| crystal | space group | method | result |
|---|---|---|---|
| HfSiC2 | P3m1 | revPBE | calculated Eg 0.93 eV |
| orthorhombic NaOH | Pna21 | DFT-PBE | magnetic moment 0.00 μB per atom |